compound, space group, functional, result
CuC10N3H9Cl2, C2, r2SCAN+rVV10, size of the Cl NMR quadrupolar coupling CQ 23.9 MHz; highest pure quadrupole resonance frequency of chlorine 12.0 MHz
CaMg2Zn2Ga2, R-3m, r2SCAN meta-GGA, size of the Mg NMR quadrupolar coupling CQ 0.382 MHz; highest pure quadrupole resonance frequency of magnesium 0.115 MHz; zinc electric field gradient (Vzz) 8.05 ×10²¹ V/m²; ηQ(Zn) 0.00; size of the Zn NMR quadrupolar coupling CQ 23.7 MHz; highest pure quadrupole resonance frequency of zinc 7.12 MHz
SrNi2RuGa4, R-3m, r2SCAN meta-GGA, size of the Ni NMR quadrupolar coupling CQ 1.80 MHz; highest pure quadrupole resonance frequency of nickel 0.902 MHz; ruthenium electric field gradient (Vzz) -1.92 ×10²¹ V/m²; ηQ(Ru) 0.00; size of the Ru NMR quadrupolar coupling CQ 21.3 MHz; highest pure quadrupole resonance frequency of ruthenium 6.39 MHz
Zn4O3S, I-42m, r2SCAN meta-GGA, size of the S NMR quadrupolar coupling CQ 1.33 MHz; highest pure quadrupole resonance frequency of sulfur 0.664 MHz